DFT results

According to r2SCAN, Zr₃Ru₄Al [R-3m, no. 166] (remark: metallic, and in good metals electrons carry most of the heat) has a bulk over shear modulus of 2.15, a longitudinal sound speed of 6.01 km/s, a transverse sound speed of 3.22 km/s, a mean sound speed of 3.60 km/s, a Debye temperature of 422 K and a minimum lattice thermal conductivity of 1.1 W/(m K). According to r2SCAN, Ca₄Ti₄GeSi₃O₂₀ [P1, no. 1] (remark: signs depend on the cell's orientation) has a piezoelectric stress coefficient (e31) of -0.08 C/m², a piezoelectric stress coefficient (e32) of 0.01 C/m², a piezoelectric stress coefficient (e33) of 0.02 C/m², a piezoelectric stress coefficient (e34) of 0.00 C/m², a piezoelectric stress coefficient (e35) of -0.01 C/m² and a piezoelectric stress coefficient (e36) of 0.01 C/m².